[r2SCAN meta-GGA] rhombohedral Ca1 Ga4 Ni1 Rh2 in R3̄m: hyperbolic bandwidth = 0.00 eV, average interband ε₂ between 800 and 2500 nm = 29
[r2SCAN meta-GGA] cubic Cr4 Cu1 Ga1 Se8 in F4̄3m: logarithmic derivative of the magnetic moment with respect to volume = 0.51, B = 78.9 GPa
[DFT-LDA] monoclinic Fe2 Mn1 Ni8 in C2/m, +3.6% uniaxial strain along [100]: mean density of states in a window of roughly ±0.4 eV centred on EF = 1.238 states/eV per atom, spin polarization P close to the Fermi level = -24.54 %, largest local magnetic moment (spin contribution) = 2.970 μ_B
[r2SCAN shifted to the HSE06 gap] Na3AlP3O9N in P213: direct optical absorption onset E_onset at 10 μm⁻¹ = 8.84 eV, linear absorption coefficient (direct transitions, 589 nm) = 0.00 per μm, ideal PCE at 0.5 μm absorber thickness (direct transitions only) = 0.0 %